{"compound": "monoclinic TaCaSr2O6", "space_group": "P2_1/c", "method": "DFT-r2SCAN", "field gradient Vzz (Sr) [×10²¹ V/m²]": -3.96, "field gradient's asymmetry (Sr)": 0.16, "quadrupole coupling size (Sr) [MHz]": 29.2, "highest NQR line (Sr) [MHz]": 4.86, "field gradient Vzz (Ca) [×10²¹ V/m²]": -1.28, "field gradient's asymmetry (Ca)": 0.66}
{"compound": "orthorhombic In4Sr3Ge4", "space_group": "Immm", "method": "DFT-r2SCAN", "field gradient Vzz (In) [×10²¹ V/m²]": -4.27, "field gradient's asymmetry (In)": 0.05, "quadrupole coupling size (In) [MHz]": 79.6, "highest NQR line (In) [MHz]": 13.3}
{"compound": "Na2CaLuF8", "space_group": "I-4m2", "method": "DFT-r2SCAN", "field gradient Vzz (Ca) [×10²¹ V/m²]": -0.58, "field gradient's asymmetry (Ca)": 0.00, "quadrupole coupling size (Ca) [MHz]": 0.572, "highest NQR line (Ca) [MHz]": 0.123, "field gradient Vzz (Lu) [×10²¹ V/m²]": -1.00, "field gradient's asymmetry (Lu)": 0.00}
{"compound": "orthorhombic CoLi4F6", "space_group": "Cmcm", "method": "r2SCAN+U", "field gradient Vzz (Co) [×10²¹ V/m²]": 4.10, "field gradient's asymmetry (Co)": 0.81, "quadrupole coupling size (Co) [MHz]": 41.6, "highest NQR line (Co) [MHz]": 8.29}
{"compound": "cubic Ti3Te", "space_group": "Pm-3m", "method": "DFT-r2SCAN", "field gradient Vzz (Ti) [×10²¹ V/m²]": -8.58, "field gradient's asymmetry (Ti)": 0.04, "quadrupole coupling size (Ti) [MHz]": 51.3, "highest NQR line (Ti) [MHz]": 11.0, "field gradient Vzz (Te) [×10²¹ V/m²]": -0.11, "field gradient's asymmetry (Te)": 0.00}
{"compound": "tetragonal Sn3ZnNi4La2", "space_group": "P-4m2", "method": "DFT-r2SCAN", "field gradient Vzz (La) [×10²¹ V/m²]": -2.79, "field gradient's asymmetry (La)": 0.09, "quadrupole coupling size (La) [MHz]": 13.9, "highest NQR line (La) [MHz]": 2.97, "field gradient Vzz (Zn) [×10²¹ V/m²]": 3.49, "field gradient's asymmetry (Zn)": 0.00}
{"compound": "tetragonal PtNi2Sb", "space_group": "P4/mmm", "method": "DFT-r2SCAN", "field gradient Vzz (Ni) [×10²¹ V/m²]": -5.26, "field gradient's asymmetry (Ni)": 0.33, "quadrupole coupling size (Ni) [MHz]": 20.6, "highest NQR line (Ni) [MHz]": 10.5, "field gradient Vzz (Sb) [×10²¹ V/m²]": -2.59}
{"compound": "tetragonal Al2CoFe", "space_group": "P4/mmm", "method": "DFT-r2SCAN", "field gradient Vzz (Al) [×10²¹ V/m²]": 0.44, "field gradient's asymmetry (Al)": 0.84, "quadrupole coupling size (Al) [MHz]": 1.57, "highest NQR line (Al) [MHz]": 0.428}
{"compound": "tetragonal Pd6FeNb", "space_group": "P4/mmm", "method": "DFT-r2SCAN", "field gradient Vzz (Nb) [×10²¹ V/m²]": 0.70, "field gradient's asymmetry (Nb)": 0.16, "quadrupole coupling size (Nb) [MHz]": 5.42, "highest NQR line (Nb) [MHz]": 0.901, "field gradient Vzz (Fe) [×10²¹ V/m²]": 5.82, "field gradient's asymmetry (Fe)": 0.10}
{"compound": "tetragonal GaRu2Y5", "space_group": "I4/mcm", "method": "DFT-r2SCAN", "field gradient Vzz (Ru) [×10²¹ V/m²]": -6.30, "field gradient's asymmetry (Ru)": 0.00, "quadrupole coupling size (Ru) [MHz]": 70.1, "highest NQR line (Ru) [MHz]": 21.0, "field gradient Vzz (Ga) [×10²¹ V/m²]": -0.09, "field gradient's asymmetry (Ga)": 0.00}
{"compound": "monoclinic Tl3Na2KI6", "space_group": "C2/m", "method": "r2SCAN+rVV10", "field gradient Vzz (K) [×10²¹ V/m²]": 0.55, "field gradient's asymmetry (K)": 0.67, "quadrupole coupling size (K) [MHz]": 0.807, "highest NQR line (K) [MHz]": 0.432, "field gradient Vzz (Na) [×10²¹ V/m²]": -0.167, "field gradient's asymmetry (Na)": 0.49}
{"compound": "Ti5CuGa4", "space_group": "P4/mmm", "method": "DFT-r2SCAN", "field gradient Vzz (Cu) [×10²¹ V/m²]": -3.70, "field gradient's asymmetry (Cu)": 0.03, "quadrupole coupling size (Cu) [MHz]": 19.7, "highest NQR line (Cu) [MHz]": 9.84}
{"compound": "orthorhombic CoFe3Ti4", "space_group": "Pmmm", "method": "DFT-r2SCAN", "field gradient Vzz (Co) [×10²¹ V/m²]": 1.14, "field gradient's asymmetry (Co)": 0.18, "quadrupole coupling size (Co) [MHz]": 11.6, "highest NQR line (Co) [MHz]": 2.47}
{"compound": "KEuPdO3", "space_group": "C2/m", "method": "DFT-r2SCAN", "field gradient Vzz (K) [×10²¹ V/m²]": -1.17, "field gradient's asymmetry (K)": 0.29, "quadrupole coupling size (K) [MHz]": 1.71, "highest NQR line (K) [MHz]": 0.867}
{"compound": "tetragonal TiTl2Br5Cl", "space_group": "I4mm", "method": "r2SCAN+rVV10", "field gradient Vzz (Tl) [×10²¹ V/m²]": 2.32, "field gradient's asymmetry (Tl)": 0.18, "field gradient Vzz (Ti) [×10²¹ V/m²]": -1.79, "field gradient's asymmetry (Ti)": 0.00, "quadrupole coupling size (Ti) [MHz]": 10.7, "highest NQR line (Ti) [MHz]": 2.29}
{"compound": "tetragonal Ni9Ti2Si", "space_group": "P4/mmm", "method": "DFT-r2SCAN", "field gradient Vzz (Ti) [×10²¹ V/m²]": 0.46, "field gradient's asymmetry (Ti)": 0.00, "quadrupole coupling size (Ti) [MHz]": 2.73, "highest NQR line (Ti) [MHz]": 0.585, "field gradient Vzz (Si) [×10²¹ V/m²]": 0.04, "field gradient's asymmetry (Si)": 0.00}
{"compound": "Sc2RuCu", "space_group": "P4/mmm", "method": "DFT-r2SCAN", "field gradient Vzz (Sc) [×10²¹ V/m²]": 2.23, "field gradient's asymmetry (Sc)": 0.63, "quadrupole coupling size (Sc) [MHz]": 11.9, "highest NQR line (Sc) [MHz]": 2.44, "field gradient Vzz (Ru) [×10²¹ V/m²]": -8.68, "field gradient's asymmetry (Ru)": 0.00}
{"compound": "tetragonal ordered Ta0.5Nb0.5Al", "space_group": "P4/mmm", "method": "DFT-r2SCAN", "field gradient Vzz (Ta) [×10²¹ V/m²]": 15.7, "field gradient's asymmetry (Ta)": 0.00, "quadrupole coupling size (Ta) [MHz]": 1207, "highest NQR line (Ta) [MHz]": 259, "field gradient Vzz (Nb) [×10²¹ V/m²]": 5.86, "field gradient's asymmetry (Nb)": 0.00}
{"compound": "C18H14F4I2N4", "space_group": "C2/m", "method": "r2SCAN+rVV10", "field gradient Vzz (N) [×10²¹ V/m²]": -9.12, "field gradient's asymmetry (N)": 0.19, "quadrupole coupling size (N) [MHz]": 4.51, "highest NQR line (N) [MHz]": 3.59, "field gradient Vzz (I) [×10²¹ V/m²]": 134, "field gradient's asymmetry (I)": 0.14}
{"compound": "orthorhombic InCuY2Se4", "space_group": "Cmcm", "method": "r2SCAN+rVV10", "field gradient Vzz (Y) [×10²¹ V/m²]": 0.52, "field gradient's asymmetry (Y)": 0.43, "field gradient Vzz (Cu) [×10²¹ V/m²]": 2.27, "field gradient's asymmetry (Cu)": 0.85, "quadrupole coupling size (Cu) [MHz]": 12.1, "highest NQR line (Cu) [MHz]": 6.74}
{"compound": "SrLa4Se5", "space_group": "I4/mmm", "method": "r2SCAN+rVV10", "field gradient Vzz (Sr) [×10²¹ V/m²]": 1.34, "field gradient's asymmetry (Sr)": 0.00, "quadrupole coupling size (Sr) [MHz]": 9.91, "highest NQR line (Sr) [MHz]": 1.65}
{"compound": "rhombohedral ScGdO2", "space_group": "R-3m", "method": "DFT-r2SCAN", "field gradient Vzz (Gd) [×10²¹ V/m²]": 20.7, "field gradient's asymmetry (Gd)": 0.00, "quadrupole coupling size (Gd) [MHz]": 634, "highest NQR line (Gd) [MHz]": 317, "field gradient Vzz (Sc) [×10²¹ V/m²]": -14.8, "field gradient's asymmetry (Sc)": 0.00}
{"compound": "tetragonal BiInMg4", "space_group": "P4/mmm", "method": "DFT-r2SCAN", "field gradient Vzz (Mg) [×10²¹ V/m²]": -1.24, "field gradient's asymmetry (Mg)": 0.63, "quadrupole coupling size (Mg) [MHz]": 5.99, "highest NQR line (Mg) [MHz]": 1.68, "field gradient Vzz (In) [×10²¹ V/m²]": 2.11, "field gradient's asymmetry (In)": 0.00}
{"compound": "NaSr3OsO6", "space_group": "R-3c", "method": "DFT-r2SCAN", "field gradient Vzz (Na) [×10²¹ V/m²]": -1.62, "field gradient's asymmetry (Na)": 0.00, "quadrupole coupling size (Na) [MHz]": 4.07, "highest NQR line (Na) [MHz]": 2.04, "field gradient Vzz (Sr) [×10²¹ V/m²]": -5.96, "field gradient's asymmetry (Sr)": 0.27}